Simulation summary

When trigonal N3YZr2 in P-3m1, trigonal is calculated with vdW-DF2, the formation energy is -1.8 eV atom⁻¹.
When antisite Al on the Cu sublattice in monoclinic ordered CuAlTe0.5S1.5 in C2, monoclinic is calculated with HSE06 (remark: further charges may be stable), the (0/2+) CTL above the VBM is 1.32 eV and the (0/2+) CTL below the CBM is 1.06 eV.
When orthorhombic NS3Y3 in Pnma, orthorhombic (600 K) is calculated with r2SCAN, the median group velocity of heat-carrying phonons along the direction of highest thermal conductivity is 1.9 km/s and the median lifetime of heat-carrying phonons along the direction of highest thermal conductivity is 2.3 ps.
When orthorhombic Cs2KSb2Sc in Ibam, orthorhombic is calculated with r2SCAN+rVV10, the zz component of the Cs electric-field-gradient tensor in its principal axis system is 5.46 ×10²¹ V/m², the EFG asymmetry parameter η at the Cs site is 0.91, the magnitude of e²qQ/h at the Cs site is 0.453 MHz, the highest Cs NQR frequency is 0.088 MHz, the zz component of the K electric-field-gradient tensor in its principal axis system is -3.10 ×10²¹ V/m² and the EFG asymmetry parameter η at the K site is 0.30.